First-principles data

## C2 Sc3 Ta1 (space group R-3m)
r2SCAN meta-GGA results
unit cell volume (hexagonal axes): 587.2 Å³
number of formula units Z: 6

## Nb4VC2N3 (space group P-6m2)
DFT (PBE) results
volume of the conventional unit cell (10 atoms): 107.5 Å³